Computed values

With DFT-r2SCAN, we obtain for TiRhSn [F-43m, no. 216] a formation enthalpy of -0.63 eV per atom.
With r2SCANh, we obtain for Ba2RhNbO6 [Fm-3m, no. 225] a formation enthalpy of -2.71 eV per atom.
Calculations on vacancy-ordered double perovskite Rb2SnBr6 [Fm-3m] with DFT-r2SCAN yield a formation enthalpy of -1.40 eV per atom.
Calculations on NaScTi2O6 [Pmn21, no. 31] with DFT-HSE06 yield a formation enthalpy of -3.12 eV per atom.
With DFT-r2SCAN, we obtain for SbS2 [R-3m, no. 166] a formation enthalpy of -0.13 eV per atom.
With DFT-r2SCAN, we obtain for Ra2SrMoO6 [P63mc, no. 186] a formation enthalpy of -2.73 eV per atom.
With r2SCAN+rVV10, we obtain for monoclinic gallium(III) sulfide a formation enthalpy of -0.81 eV per atom. In the lab, it shows a formation enthalpy of -122.8 kcal/mol, or -1.065 eV/atom (298 K).
Calculations on Al4PAs2Sb [R3m, no. 160] with SevenNet-0 (machine-learned potential) yield a formation enthalpy of -0.42 eV per atom.
With r2SCAN+U, we obtain for lithium iron silicate [P21/m, no. 11] a formation enthalpy of -2.38 eV per atom.
Calculations on SrMgSi [P4/nmm, no. 129] with rev-vdW-DF2 yield a formation enthalpy of -0.44 eV per atom.
With r2SCAN+rVV10, we obtain for Rb6Po2S [Pnma] a formation enthalpy of -1.11 eV per atom.
Calculations on BaIn2Br4 [P21/m] with r2SCAN+rVV10 yield a formation enthalpy of -1.47 eV per atom.
With r2SCAN+rVV10, we obtain for In2GaAl2P5 [I-4m2, no. 119] a formation enthalpy of -0.52 eV per atom.
With DFT-r2SCAN, we obtain for TlYbI3 [R-3] a formation enthalpy of -1.33 eV per atom.
With DFT-r2SCAN, we obtain for calcium disilicide [Fm-3m, no. 225] a formation enthalpy of 0.54 eV per atom. In experiments on CaSi2 (R-3m), the formation enthalpy is -151.04 kJ/mol.
With DFT-PBEsol, we obtain for La2CF [P-3m1, no. 164] a formation enthalpy of -1.44 eV per atom.